Simulation summary

| Compound | Symmetry | Method | Remark | Result |
|---|---|---|---|---|
| Li2CdI4 | P-42m | r2SCAN | - | unit cell volume 260.5 Å³; number of atoms in the cell 7 |
| Zr2SiO3 | P-6m2 | MACE-MPA-0 (machine-learned potential) | doubtful: it relaxed to a cell whose proportions differ from the given one's by over 8% | unit cell volume (6 atoms) 94.59 Å³ |
| perovskite-type Sc₃BIn | - | BLYP | - | unit cell volume 106.5 Å³; number of atoms in the cell 5; volume per atom 21.31 Å³ |
| tetragonal TlAlF₄ (thallium tetrafluoroaluminate) | I4/mcm, #140 | PBEsol | - | unit cell volume 329.2 Å³; number of atoms in the cell 24 |
| tetragonal CsKPo | P4/nmm, #129 | r²SCAN+rVV10 | - | unit cell volume 294.6 Å³; number of formula units Z 2; volume per atom 49.10 Å³ |
| Ba6MgLi | I4/mmm | PET-OMat-S (machine-learned potential) | - | unit cell volume (Z = 2) 853.5 Å³ |
| orthorhombic CaPt₂Ga₅ | Immm, #71 | r2SCAN | - | unit cell volume 290.7 Å³; number of atoms in the cell 16; volume per atom 18.17 Å³ |
| vysotskite (palladium monosulfide) | P4₂/m, #84 | PBEsol | - | unit cell volume 269.7 Å³; number of formula units Z 8 |
| orthorhombic TiO₂ (titanium(IV) oxide) | Pnma, #62 | MACE-MPA-0+D3(BJ) (machine-learned potential) | - | unit cell volume 204.7 Å³; number of formula units Z 4 |
| monoclinic Fe₃Cu₂Co₂ | C2/m, #12 | MACE-MPA-0 (machine-learned potential) | - | unit cell volume (14 atoms) 163.8 Å³ |
| rhombohedral CdSnAs₂ (cadmium tin diarsenide) | R3̄m, #166 | PBE+D2 | - | unit cell volume (hexagonal axes, 12 atoms) 262.9 Å³ |
| cubic Rb₂LiHgF₆ | Fm3̄m, #225 | PBEsol | - | unit cell volume (Z = 4) 606.9 Å³ |
| trigonal Hf₂SSeTe₂ | P3m1, #156 | PBE+D3(BJ) | - | unit cell volume (6 atoms) 155.5 Å³ |
| stannite Cu₂HgGeTe₄ | - | HSEsol | - | unit cell volume 444.2 Å³; number of atoms in the cell 16 |
| triclinic Cu₄Ga₄Si₇P₁₂Se₄ | P1, #1 | HSE06 | - | unit cell volume (31 atoms) 601.7 Å³ |
| monoclinic Ca₂Au₂BiSb | Pm, #6 | r²SCAN+rVV10 | - | unit cell volume 628.3 Å³; number of atoms in the cell 24; volume per atom 26.18 Å³ |
| Nb5O2 | I4/mmm | r²SCAN+D3(BJ) | - | unit cell volume 193.9 Å³; number of formula units Z 2 |
| rhombohedral Zr₂Si₃C₃Sn₂ | R3m, #160 | rev-vdW-DF2 | - | unit cell volume (hexagonal axes, Z = 3) 491.5 Å³ |
| trigonal BiTe (bismuth monotelluride) | P3̄m1, #164 | GFN1-xTB (tight binding) | - | unit cell volume (12 atoms) 371.0 Å³ |
| beta-uranic oxide | - | r²SCANh | - | unit cell volume (40 atoms) 613.6 Å³ |
| monoclinic SrW₂O₆ | C2/m, #12 | r²SCAN+U | - | unit cell volume 259.0 Å³; number of formula units Z 2; volume per atom 14.39 Å³ |
| monoclinic Y₃Ga₂SnGe | Cm, #8 | PET-OMAD-S (machine-learned potential) | - | unit cell volume 317.1 Å³; number of atoms in the cell 14 |
| monoclinic Al₂Se₃ (dialuminum triselenide) | Cc, #9 | r²SCAN+rVV10 | - | unit cell volume 496.0 Å³; number of formula units Z 4 |
| cubic niobium-three-tin | - | HSE06 | - | unit cell volume (8 atoms) 147.1 Å³ |
| PtGe3 | Cmce | r2SCAN | - | unit cell volume 559.4 Å³; number of atoms in the cell 32 |
| tetragonal Au₆Cu | P4/mmm, #123 | r²SCAN+rVV10 | - | unit cell volume 124.3 Å³; number of formula units Z 1 |
| monoclinic Na₂AgNpO₆ | C2/m, #12 | r2SCAN | - | unit cell volume 278.6 Å³; number of formula units Z 2 |
| monoclinic CuTi₂Si₂ | C2/m, #12 | PBEsol | - | unit cell volume (20 atoms) 280.2 Å³; volume per atom 14.01 Å³ |
| AlInB10As12 | Cm | PET-OMat-S (machine-learned potential) | - | unit cell volume 759.5 Å³; number of formula units Z 2; volume per atom 15.82 Å³ |
| Al6PAs3Sb2 | P3m1 | PET-OMat-S (machine-learned potential) | - | unit cell volume 302.1 Å³; number of atoms in the cell 12 |
| BiHg2F5 | Cm | r2SCAN | - | unit cell volume 283.4 Å³; number of formula units Z 2; volume per atom 17.71 Å³ |
| LiYSe2 | R3m | r²SCAN+rVV10 | - | unit cell volume (hexagonal axes, 84 atoms) 2050 Å³ |